Calculated properties

formula	space group	method	result
RbZnRuCl6	P312	r2SCAN+rVV10	hole effective density of states (Nv) at 300 K 6.1e+20 cm^-3; splitting between the top valence band and the next same-spin band 0.00 eV; energy separation between the spin-up and spin-down valence-band maxima 0.33 eV
BaGd2Cl8 (barium gadolinium chloride)	C2/m, monoclinic	r2SCAN+rVV10	hole effective density of states (Nv) at 300 K 2.2e+20 cm^-3; splitting between the top valence band and the next same-spin band 0.09 eV; energy separation between the spin-up and spin-down valence-band maxima 0.03 eV
CsCo2RhCl8	R-3	r2SCAN+U+rVV10	hole effective density of states (Nv) at 300 K 7.9e+20 cm^-3; splitting between the top valence band and the next same-spin band 0.01 eV; energy separation between the spin-up and spin-down valence-band maxima 0.02 eV
InCr5Se8 (indium chromium selenide)	C2/m, monoclinic	r2SCAN	hole effective density of states (Nv) at 300 K 5.2e+19 cm^-3; splitting between the top valence band and the next same-spin band 0.12 eV; energy separation between the spin-up and spin-down valence-band maxima 0.31 eV
CeCoH6 (cerium cobalt hydride)	R-3m, rhombohedral	r2SCAN	hole effective density of states (Nv) at 300 K 2e+21 cm^-3; splitting between the top valence band and the next same-spin band 1.57 eV; energy separation between the spin-up and spin-down valence-band maxima 1.64 eV
C9H11Cu2N15	P-1, triclinic	r2SCAN+rVV10	hole effective density of states (Nv) at 300 K 2.5e+20 cm^-3; splitting between the top valence band and the next same-spin band 0.02 eV
C12H36Br2P4Tc	I-42m, tetragonal	r2SCAN+rVV10	hole effective density of states (Nv) at 300 K 3.3e+20 cm^-3; splitting between the top valence band and the next same-spin band 0.83 eV; energy separation between the spin-up and spin-down valence-band maxima 0.28 eV
Ba2EuPaO6 (barium europium protactinium oxide)	P21/c, monoclinic	r2SCAN	hole effective density of states (Nv) at 300 K 1.2e+20 cm^-3; splitting between the top valence band and the next same-spin band 0.00 eV; energy separation between the spin-up and spin-down valence-band maxima 0.71 eV
Rb3GdI6	C2	r2SCAN+rVV10	hole effective density of states (Nv) at 300 K 2.9e+20 cm^-3; splitting between the top valence band and the next same-spin band 0.00 eV; energy separation between the spin-up and spin-down valence-band maxima 0.03 eV
Ce2O2IBr	P4mm, tetragonal	r2SCAN+U	hole effective density of states (Nv) at 300 K 4.6e+20 cm^-3; splitting between the top valence band and the next same-spin band 0.16 eV; energy separation between the spin-up and spin-down valence-band maxima 1.91 eV
C11H12Cl4CuN2	C2/c	r2SCAN+rVV10	hole effective density of states (Nv) at 300 K 4.5e+20 cm^-3; splitting between the top valence band and the next same-spin band 0.00 eV; energy separation between the spin-up and spin-down valence-band maxima 0.08 eV
Li5NiSi2O8	C2, monoclinic	r2SCAN+U	hole effective density of states (Nv) at 300 K 7.2e+20 cm^-3; splitting between the top valence band and the next same-spin band 0.03 eV; energy separation between the spin-up and spin-down valence-band maxima 0.04 eV
Ba3V2Se3S4	P63, hexagonal	r2SCAN+rVV10	hole effective density of states (Nv) at 300 K 1.8e+20 cm^-3; splitting between the top valence band and the next same-spin band 0.00 eV; energy separation between the spin-up and spin-down valence-band maxima 0.81 eV
LiAgPd2F6	R3	r2SCAN	hole effective density of states (Nv) at 300 K 3e+21 cm^-3; splitting between the top valence band and the next same-spin band 0.00 eV; energy separation between the spin-up and spin-down valence-band maxima 0.06 eV
NiWO4 (nickel tungsten oxide)	C2/m, monoclinic	r2SCAN+U	hole effective density of states (Nv) at 300 K 2.8e+20 cm^-3; splitting between the top valence band and the next same-spin band 0.01 eV; energy separation between the spin-up and spin-down valence-band maxima 0.21 eV
LiLa2Fe2Po2O12	P3, trigonal	r2SCAN+U	hole effective density of states (Nv) at 300 K 2e+21 cm^-3; splitting between the top valence band and the next same-spin band 1.50 eV; energy separation between the spin-up and spin-down valence-band maxima 0.64 eV
SrMnNpO5 (strontium manganese neptunium oxide)	P-1, triclinic	r2SCAN+U	hole effective density of states (Nv) at 300 K 1.2e+20 cm^-3; splitting between the top valence band and the next same-spin band 0.14 eV; energy separation between the spin-up and spin-down valence-band maxima 1.51 eV
NpS2 (neptunium sulfide)	Fm-3m, cubic	r2SCAN	hole effective density of states (Nv) at 300 K 6.9e+20 cm^-3; splitting between the top valence band and the next same-spin band 0.00 eV; energy separation between the spin-up and spin-down valence-band maxima 0.14 eV
MgMn2F6	R-3	r2SCAN+U	hole effective density of states (Nv) at 300 K 2.2e+21 cm^-3; splitting between the top valence band and the next same-spin band 0.00 eV; energy separation between the spin-up and spin-down valence-band maxima 2.87 eV
Rb3LaPu2S6 (rubidium lanthanum plutonium sulfide)	C2/m, monoclinic	r2SCAN+rVV10	hole effective density of states (Nv) at 300 K 2.6e+20 cm^-3; splitting between the top valence band and the next same-spin band 0.00 eV; energy separation between the spin-up and spin-down valence-band maxima 1.70 eV
Sr6Ru3O14 (strontium ruthenium oxide)	P3, trigonal	HSE06	hole effective density of states (Nv) at 300 K 8.6e+20 cm^-3
NaMn2MoF8 (sodium manganese molybdenum fluoride)	Cmmm, orthorhombic	r2SCAN+U	hole effective density of states (Nv) at 300 K 6.4e+20 cm^-3; splitting between the top valence band and the next same-spin band 0.11 eV; energy separation between the spin-up and spin-down valence-band maxima 0.36 eV
KPbVBr6 (potassium lead vanadium bromide)	P-31c, trigonal	r2SCAN+U+rVV10	hole effective density of states (Nv) at 300 K 3.8e+20 cm^-3; splitting between the top valence band and the next same-spin band 0.00 eV; energy separation between the spin-up and spin-down valence-band maxima 0.38 eV
Li7NpS6 (lithium neptunium sulfide)	R3, rhombohedral	r2SCAN	hole effective density of states (Nv) at 300 K 5.7e+20 cm^-3; splitting between the top valence band and the next same-spin band 0.04 eV; energy separation between the spin-up and spin-down valence-band maxima 0.51 eV
Pb2CuCl6 (lead copper chloride)	P21/c, monoclinic	r2SCAN+rVV10	hole effective density of states (Nv) at 300 K 4.2e+20 cm^-3; splitting between the top valence band and the next same-spin band 0.00 eV; energy separation between the spin-up and spin-down valence-band maxima 0.15 eV
TlMnFe2Br8	Cm	r2SCAN+U+rVV10	hole effective density of states (Nv) at 300 K 2.8e+20 cm^-3; splitting between the top valence band and the next same-spin band 0.43 eV; energy separation between the spin-up and spin-down valence-band maxima 0.49 eV
Y4Cu7O16 (yttrium copper oxide)	P-1, triclinic	r2SCAN	hole effective density of states (Nv) at 300 K 2.2e+20 cm^-3; splitting between the top valence band and the next same-spin band 0.19 eV; energy separation between the spin-up and spin-down valence-band maxima 0.08 eV
InRuF6 (indium ruthenium fluoride)	C2/m, monoclinic	r2SCAN+rVV10	hole effective density of states (Nv) at 300 K 3.7e+21 cm^-3; splitting between the top valence band and the next same-spin band 0.25 eV
Y7FeI12 (yttrium iron iodide)	R-3, rhombohedral	r2SCAN+rVV10	hole effective density of states (Nv) at 300 K 9.1e+19 cm^-3; splitting between the top valence band and the next same-spin band 0.06 eV; energy separation between the spin-up and spin-down valence-band maxima 0.19 eV
BaMo6O10	Pnma	r2SCAN+U	hole effective density of states (Nv) at 300 K 5.4e+20 cm^-3; splitting between the top valence band and the next same-spin band 0.00 eV; energy separation between the spin-up and spin-down valence-band maxima 0.04 eV
NaEu(CO3)2	Pmc21, orthorhombic	r2SCAN	hole effective density of states (Nv) at 300 K 3.4e+20 cm^-3; splitting between the top valence band and the next same-spin band 0.00 eV; energy separation between the spin-up and spin-down valence-band maxima 0.28 eV
Ba2Yb(BO3)2Cl	P21/m, monoclinic	r2SCAN	hole effective density of states (Nv) at 300 K 2.1e+20 cm^-3; splitting between the top valence band and the next same-spin band 0.00 eV; energy separation between the spin-up and spin-down valence-band maxima 0.23 eV